First-principles data

MgPb$_2$Cs$_3$Br$_9$ in P$\bar{3}$m1 by r2SCAN+rVV10 → electron density of states mass 0.38 m_e, effective density of conduction states at 300 K 5.8e+18 per cm³, distance to the next conduction band 0.55 eV, hole mass 1.1 m_e, hole density of states mass 3.4 m_e, effective density of valence states at 300 K 1.6e+20 per cm³
Fr2RbGdF6 in Fm-3m by r2SCAN → electron density of states mass 0.29 m_e, effective density of conduction states at 300 K 4e+18 per cm³, distance to the next conduction band of its spin 0.42 eV, distance to the conduction bottom of the other spin 0.05 eV, hole mass 8.0 m_e, hole density of states mass 26 m_e
9R-ZnS in R3m by r2SCAN → electron density of states mass 0.20 m_e, effective density of conduction states at 300 K 2.3e+18 per cm³, distance to the next conduction band 1.01 eV, hole mass 1.0 m_e, hole density of states mass 1.8 m_e, effective density of valence states at 300 K 5.8e+19 per cm³ [measured: ZnS (phase not stated): hole mass 0.58 m_e]
Zr$_2$ON$_2$ in P1 by r2SCAN → electron density of states mass 0.70 m_e, effective density of conduction states at 300 K 1.5e+19 per cm³, distance to the next conduction band 0.68 eV, hole mass 2.3 m_e, hole density of states mass 3.4 m_e, effective density of valence states at 300 K 1.5e+20 per cm³